Computed values

orthorhombic TiTa4 (Fmmm, #69)
functional: r2SCAN
unit cell volume: 358.2 Å³
number of formula units Z: 4

orthorhombic SnSi3O8 (Immm, #71)
functional: r2SCAN
volume of the unit cell: 212.5 Å³
number of atoms in the cell: 24
volume per atom: 8.855 Å³

cubic Ca3Pt4In4 (I-43m, #217)
functional: r2SCAN
unit-cell volume: 533.9 Å³
number of formula units Z: 2

tetragonal Zr5WZn2 (I4/mmm, #139)
functional: PBEsol
unit cell volume (Z = 2): 301.3 Å³

orthorhombic germanium diarsenide (Pbam, #55)
functional: r2SCAN
conventional cell volume: 608.4 Å³
number of atoms in the cell: 24

tetragonal YHfAs (P4/nmm, #129)
functional: r2SCAN
volume of the unit cell: 131.9 Å³
number of formula units Z: 2

cubic strontium hafnate (Pm-3m, #221)
functional: PBEsol
unit-cell volume (Z = 1): 68.51 Å³

Be2SeTe (I-42d)
functional: MACE-MPA-0+D3(BJ) (machine-learned potential)
cell volume: 312.2 Å³
number of atoms in the cell: 16

tetragonal HfTiZn (P4/nmm, #129)
functional: r²SCAN+SOC
unit cell volume (6 atoms): 106.6 Å³

tetragonal NbCrMo6 (P4/mmm, #123)
functional: PET-OMat-S (machine-learned potential)
volume of the unit cell: 124.7 Å³
number of atoms in the cell: 8

rhombohedral Zr3Sn3N8 (R3, #146)
functional: PBEsol
volume of the unit cell (hexagonal axes, 42 atoms): 644.4 Å³
volume per atom: 15.34 Å³

tetragonal IrI4F2 (I4/mmm, #139)
functional: rev-vdW-DF2
volume of the conventional unit cell (14 atoms): 387.0 Å³
volume per atom: 27.64 Å³